DFT results

Al7 As6 Li1 Se2 (space group Pmc2_1, orthorhombic)
functional: r2SCAN+rVV10
mean atomic volume: 22.8 Å^3/atom

Ba3MgSi2 (barium magnesium silicide) (space group Ibam, orthorhombic), at 600 K
functional: r²SCAN
lattice thermal conductivity along the a axis within a single 100 nm grain: 0.58 W m⁻¹ K⁻¹
intragrain lattice thermal conductivity along b for a grain size of 100 nm: 0.57 W m⁻¹ K⁻¹
κL ∥ c (within one 100 nm grain): 0.76 W m⁻¹ K⁻¹

NiPd2Sb2 (space group Ibam)
functional: r²SCAN
magnitude of e²qQ/h at the Pd site: 66.6 MHz
position of the highest-frequency peak in the palladium NQR spectrum: 19.0 MHz
EFG tensor eigenvalue Vzz for Sb: -6.92 ×10²¹ V/m²
quadrupole asymmetry parameter for antimony: 0.64
magnitude of e²qQ/h at the Sb site: 90.9 MHz
position of the highest-frequency peak in the antimony NQR spectrum: 25.5 MHz

Eu1 I1 Na2 O6 (space group P2_1/c, monoclinic)
functional: r²SCAN
hole eff. mass (23° from [101]): 2.5 mₑ
hole mass along the b-axis: 3.1 mₑ
hole eff. mass (12° from [10−1]): 3.3 mₑ

interface between Au(001) and NiSi(111)
functional: r2SCAN+rVV10
ideal work of separation: 2.54 J/m2
work of adhesion Wad (at most 2γ_metal): 2.54 J/m2
Young contact angle θY: 35 degrees
interface spacing: 1.64 Å

hexagonal Zr2N2S(0001) with a hexagonal Dy(0001) overlayer
functional: r2SCAN+rVV10
smallest cross-interface atomic separation: 2.48 Å
dipole-induced potential shift at the interface: -0.689 eV

Ru2ZrSi (space group Fm-3m)
functional: HSE06 + SOC
intrinsic Seebeck coefficient at 600 K: 430 μV K⁻¹
intrinsic Seebeck coefficient at 900 K: 297 μV K⁻¹

YScRh (space group P-62m)
functional: r²SCAN
remark: metallic, and in good metals electrons carry most of the heat
B/G: 6.06
longitudinal wave velocity: 4.21 km/s
shear-wave speed cs: 1.55 km/s
mean sound speed: 1.76 km/s
θD: 187 K
κph,min: 0.52 W m⁻¹ K⁻¹

Ag-Al compound Ag4Al5 (space group P-1, triclinic)
functional: r²SCAN
partial DOS of Ag 4d states at EF per eV and Ag atom: 0.057
partial DOS of Al 3p states at EF per eV and Al atom: 0.26

MoTlF6 (molybdenum thallium fluoride) (space group Fm-3m, cubic)
functional: r2SCAN-L
density of states N(E) averaged over approximately EF ± 0.2 eV: 1.040 states/eV per atom
spin polarization around the Fermi energy: 100 %
highest spin magnetic moment among all atomic sites: 0.873 Bohr magnetons

Y-Mg-Al compound Y6MgAl5 (space group Cmmm, orthorhombic)
functional: r²SCAN
E_f: -0.41 eV atom⁻¹

B4Al3Sb4As3 (space group R3m)
functional: r²SCAN
computed band gap Eg: 0.00 eV

TiRu3P2 (titanium ruthenium phosphide) (space group Pmc2_1, orthorhombic)
functional: r²SCAN
plasma frequency ωp: 1.33 eV
vF,rms: 1.77 ×10⁵ m/s
ρ0λ product: 52.2 ×10⁻¹⁶ Ω m²
smallest intraband plasma frequency: 1.16 eV
largest principal plasma frequency: 1.48 eV
ρ0λ along the best axis: 45.9 ×10⁻¹⁶ Ω m²

K2HoBiS4 (potassium holmium bismuth sulfide) (space group P2/m, monoclinic)
functional: r2SCAN+rVV10 shifted to the HSE06 gap
remark: 4f levels left out
lowest photon energy with direct absorption coefficient α_dir ≥ 1 μm⁻¹: 3.14 eV
computed optical absorption onset relative to Eg: 0.30 eV
lowest photon energy with direct absorption coefficient α_dir ≥ 10 μm⁻¹: 3.72 eV
direct optical absorption coefficient α at λ = 589 nm: 0.00 per μm
η_max of an ideal 0.5 μm thick solar cell (direct transitions only): 3.1 %

Ti-Ru-Rh-Sn compound TiRuRhSn (space group F-43m, cubic)
functional: r²SCAN
magnetization: 0.19 T
spin polarisation at the Fermi level: 97 %

Sc-Ru-Al compound Sc2Ru2Al (space group Immm, orthorhombic)
functional: PBEsol
minimum optical phonon frequency ω_min at the Γ point (imaginary modes negative): 116.7 cm^-1

C15H16Cl4S2Sn (space group C2/c), 119Sn Mössbauer spectrum
functional: r2SCAN+rVV10
isomeric shift of Sn referred to CaSnO3 or SnO2: 0.96 mm/s
Sn Mössbauer ΔEQ: 0.43 mm/s
EFG tensor eigenvalue Vzz for Sn: -5.14 ×10²¹ V/m²
quadrupole asymmetry parameter for tin: 0.23

Zr2MnGe2 (zirconium manganese germanide) (space group P4/mbm, tetragonal)
functional: r²SCAN
plasma frequency ωp: 2.69 eV
vF,rms: 2.89 ×10⁵ m/s
ρ0λ product: 21.6 ×10⁻¹⁶ Ω m²
smallest intraband plasma frequency: 2.45 eV
largest principal plasma frequency: 2.80 eV
ρ0λ along the best axis: 19.7 ×10⁻¹⁶ Ω m²

Ca-Li-Ga compound CaLi2Ga (space group Fm-3m, cubic)
functional: TM
density of states N(E) averaged over approximately EF ± 0.2 eV: 0.696 states/eV per atom
mean carrier speed at the Fermi energy: 3.712 10⁵ m/s

LiScS2 (space group R-3m)
functional: r²SCAN
magnetic moment per atom: 0.00 Bohr magnetons per atom

Al1 Ga1 N1 P1 (space group R3m, rhombohedral), at 4 GPa
functional: r²SCAN
mean atomic volume: 15.0 Å^3/atom

ordered GeI1.25Br0.75 (space group Cm, monoclinic)
functional: rVV10
bulk modulus B: 19 GPa

calcium selenogallate (CaGa2Se4) (space group I422, tetragonal), Ni substituting for Ga
functional: HSE06
E(0/-1) - E_VBM: 0.62 eV
E_CBM - E(0/-1): 2.00 eV
E(-1/-2) - E_VBM: 2.36 eV
E_CBM - E(-1/-2): 0.26 eV

GaAl3B2As6 (space group P3m1)
functional: r2SCAN+D3(BJ)
hole conductivity effective mass (directional harmonic mean): 0.237 mₑ